At the DFT-r2SCAN level, monoclinic BaZrGe2O7 [C2, #5] shows a vibrational free energy F_vib at T = 50 K of 68 meV/atom, a vibrational free energy F_vib at T = 100 K of 66 meV/atom, a vibrational free energy F_vib at T = 200 K of 56 meV/atom, a vibrational free energy F_vib at T = 298 K of 39 meV/atom, a vibrational free energy F_vib at T = 600 K of -51 meV/atom and a vibrational free energy F_vib at T = 1000 K of -224 meV/atom.
At the DFT-r2SCAN level, Hf3Co2NiGa3 [P-62m] shows an electronic density of states at the Fermi level N(EF) of 0.52 per eV per atom.
According to DFT-r2SCAN, orthorhombic sodium hydrogen fluoride (NaHF2) [Pnnm, #58] (300 K) has a phonon frequency at 50% of cumulative κ_lat (grain size 100 nm) of 88 cm⁻¹ and a phonon frequency at 90% of cumulative κ_lat (grain size 100 nm) of 175 cm⁻¹.
According to DFT-r2SCAN, orthorhombic TaRh2Pt3 [Fddd, #70] has an interband ε2 at 0.5 eV of 157, an interband ε2 at 0.75 eV of 118, an interband ε2 at 1 eV of 75, an interband ε2 at 1.25 eV of 54, an interband ε2 at 1.5 eV of 38 and an interband ε2 at 2 eV of 25.
At the DFT-r2SCAN level, rhombohedral Li8RhO6 [R-3, #148] shows an E_hull of 8 meV/atom, a cohesive energy (E_coh) of 4.16 eV/atom and a D_calc of 3.41 g cm⁻³.
At the DFT-r2SCAN level, orthorhombic RbK3F4 [Cmmm, #65] shows a dNN(K–F) of 2.65 Å and a dNN(Rb–F) of 2.75 Å.
According to DFT-r2SCAN, rhombohedral NaSbSe2 [R-3m, #166] (+0.75% biaxial strain parallel to (11-20)) has a strain energy per atom of 0.725 meV/atom and a half-trace of the in-plane stress tensor (compression negative) of 0.591 GPa.
At the r²SCAN+rVV10 level, orthorhombic C8H24AuIP2 [Cmcm, #63] shows a volume of 11.4 A^3/atom.
According to r²SCAN+rVV10, the neutral Rb vacancy (VRb) in orthorhombic RbKS [Pnma, #62] (Rb-rich limit) has a ΔEf of 2.97 eV.
According to r²SCAN with hybrid band edges, 4H-SiC with an a-Al0.6Y0.4O0.91N0.39 overlayer (remark: a learned potential made the glass; this method failed a lab check: barrier for electrons) has a CBO (insulator relative to the semiconductor) of 0.455 eV.
At the DFT-r2SCAN level, tetragonal La5Sc2Mg [I4mm, #107] shows a size of the Mg NMR quadrupolar coupling CQ of 1.17 MHz and a max. NQR freq. (Mg) of 0.352 MHz.
According to DFT-r2SCAN, orthorhombic V4WRu3 [Pmmm, #47] has a V 3d projected DOS at the Fermi level (states/eV per V atom) of 1.29, a W 5d projected DOS at the Fermi level (states/eV per W atom) of 0.20 and a Ru 4d projected DOS at the Fermi level (states/eV per Ru atom) of 0.52.
According to DFT-r2SCAN, AcCrPoO6 [P-31c] has a mean Bader effective charge QB of Cr of 1.94 e, a mean Bader effective charge QB of Ac of 2.42 e, a mean Bader effective charge QB of Po of 2.86 e and a mean Bader effective charge QB of O of -1.20 e.
At the r²SCAN with HSE06 band edges level, Sn at the As position (SnAs) in monoclinic lanthanum diarsenide (LaAs2) [Cc, #9] (4a position (0.31, 0.03, 0.68), optimal growth conditions for forming this defect) shows a formation energy (charge -1, Fermi level at VBM) of 1.59 eV.
According to r²SCAN+SOC, Na2ScInCl6 [R3] has a CBM effective mass of 3.04 m_e.
According to GW (G0W0 from r²SCAN), tetragonal BaMgSbF [P4/nmm, #129] has a calculated minimum direct band gap of 2.24 eV, a Z_VBM of 0.78, a quasiparticle weight at the conduction band minimum of 0.80, a calculated Eg (with SOC) of 2.04 eV and a calculated spin-orbit-corrected direct band-gap energy of 2.04 eV.